Simulation summary

When monoclinic Au2ReCl6 (space group #14) is calculated with r²SCAN+rVV10, the calculated energy gap is 0.0 eV.
When AcNbO4 (space group I41/a) is calculated with G0W0 with spin-orbit coupling, the calculated energy gap is 6.7 eV.
We ran LDA+SOC on orthorhombic RuCuAl4 (space group #65) ((100)-plane biaxial strain: -1.5%) and found that its calculated energy gap is 0.0 eV.
When trigonal CaZnPH (space group #156) is calculated with DFT (r2SCAN), the calculated energy gap is 1.4 eV.
When layered perovskite rubidium tetrafluoromanganate(II) is calculated with r²SCANh, the calculated energy gap is 4.4 eV.
When monoclinic Cd2UO5 (space group #15) is calculated with hybrid DFT (HSE06), the calculated energy gap is 3.9 eV.
When Cs2TeO4 (space group Pnma) is calculated with HSEsol, the calculated energy gap is 5.0 eV.
We ran hybrid DFT (HSE06) on monoclinic LiSc(CN2)2 (space group #12) and found that its calculated energy gap is 3.6 eV.
When T2-MgAl2C2 (space group P-3m1) (-2% uniaxial strain along [11-20]) is calculated with GLLB-SC, the calculated energy gap is 3.1 eV.
We ran hybrid DFT (HSE06) on rhombohedral sodium cyanate (NaOCN) (space group #160) and found that its calculated energy gap is 6.0 eV.
We ran hybrid DFT (HSE06) on monoclinic PdGe2Se2S2 (space group #10) and found that its calculated energy gap is 1.6 eV.
We ran hybrid DFT (HSE06) on rhombohedral BaHgS2 (space group #166) and found that its calculated energy gap is 3.3 eV.
When tetragonal LaRh2Si2 (space group #139) is calculated with DFT (r2SCAN), the calculated energy gap is 0.0 eV.
When tetragonal AlB2N2P (space group #119) ((001)-plane biaxial strain: -1.2%) is calculated with DFT (r2SCAN), the calculated energy gap is 1.2 eV.
We ran PW91 on SnGe2SiO8 (space group Imm2) (+3% biaxial strain in the (100) plane, other dimensions held) and found that its calculated energy gap is 0.9 eV.
When orthorhombic NaZnAuS2 (space group #49) is calculated with hybrid DFT (HSE06), the calculated energy gap is 3.1 eV.